| Formula | Symmetry | Method | Interband ε2 (0.5 eV) | Interband ε2 (0.75 eV) | Interband ε2 (1 eV) | Interband ε2 (1.25 eV) | Interband ε2 (1.5 eV) | Interband ε2 (2 eV) |
|---|---|---|---|---|---|---|---|---|
| tetragonal Zn₂Ga₂Sn | I4/mmm, tetragonal | DFT-r2SCAN | 52 | 44 | 47 | 77 | 68 | 37 |